Calculations on hexagonal NdGa2(10-11)/orthorhombic PdS2(001) with r2SCAN+rVV10 (remark: this method failed a lab check: work of separation) yield a work of separation of 1.16 J m-2. With r2SCAN+rVV10, we obtain for defect chalcopyrite Al2CdTe4 (I-4) a hull distance of 0.0 meV/atom, a cohesive energy of 3.25 eV/atom, a density ρ of 4.97 g cm⁻³ and a formation energy with SOC of -0.545 eV/atom. Experiment gives it a density of 5.1 g/cm³ (defect chalcopyrite, structure assignment uncertain). With r2SCAN, we obtain for Mg5Pd2Sr (Immm) (remark: metallic, and in good metals electrons carry most of the heat) a ratio of bulk modulus to shear modulus of 2.22, a speed of sound (longitudinal) of 4.38 km s⁻¹, a transverse sound velocity of 2.32 km s⁻¹, an average speed of sound of 2.59 km s⁻¹, a Debye temperature (ΘD) of 272 K and a lower limit of lattice thermal conductivity of 0.62 W/(m K). With r2SCAN, we obtain for BaFeO10Si4 (P4/ncc) a single-crystal elastic constant C44 of 19.0 GPa and a single-crystal elastic constant C66 of 46.1 GPa.